Computed values

Co2 Ni1 Si6 (I4/mmm)
functional: MACE-MPA-0 (machine-learned potential)
unit-cell volume (18 atoms): 235.5 Å³

Au2 Pd1 (I4/mmm)
functional: r2SCAN
unit-cell volume: 99.68 Å³
number of formula units Z: 2

ordered Ru2Ta0.5Nb1.5C3 (P1)
functional: PBEsol
unit-cell volume: 163.1 Å³
number of atoms in the cell: 14
volume per atom: 11.65 Å³

In3 Ni2 Sr3 (Cmcm)
functional: r2SCAN
unit-cell volume (32 atoms): 861.4 Å³

Zr2PtPdGa2 (P-6m2)
functional: SevenNet-l3i5 (machine-learned potential)
unit-cell volume: 105.5 Å³
number of atoms in the cell: 6

RhIn4 (Amm2)
functional: r2SCAN
unit-cell volume (30 atoms): 692.1 Å³
volume per atom: 23.07 Å³

wolframite-type ScTaO4 (P2/c)
functional: MACE-MPA-0 (machine-learned potential)
unit-cell volume (Z = 2): 143.7 Å³

Au1 Co2 Sn1 (P4/mmm)
functional: r2SCAN
remark: doubtful: it relaxed to a cell whose proportions differ from the given one's by over 8%
unit-cell volume (Z = 1): 60.60 Å³
volume per atom: 15.15 Å³

Zr4GaSi (I422)
functional: BEEF-vdW
unit-cell volume: 239.7 Å³
number of formula units Z: 2

Cd1 Cr12 Ge2 Hg1 (Fm-3)
functional: LAK
unit-cell volume: 841.8 Å³
number of formula units Z: 4

ferroelectric LiTaO3 (R3c)
functional: PET-OMAD-S (machine-learned potential)
unit-cell volume (hexagonal axes, Z = 6): 314.8 Å³

Ba2 I1 P1 (R-3m)
functional: r2SCAN
unit-cell volume (hexagonal axes): 489.7 Å³
number of atoms in the cell: 12